| Crystal | Symmetry | Method | Result |
|---|---|---|---|
| CrGeTe₂ | P4/mmm | r²SCAN+rVV10 | total moment μ_tot 4.0 μB per formula unit |
| calcium iron chromium oxide (Ca₂FeCrO₅) | Pnma | r²SCAN+U | total spin moment 0.00 μB/formula unit |
| Li-Ag compound Li₂Ag₃ | R-3m | r2SCAN | total spin moment 0.00 μB/formula unit |
| lithium rhodium germanide (LiRh₂Ge) | Fm-3m | r2SCAN | magnetic moment 0.00 μB/formula unit |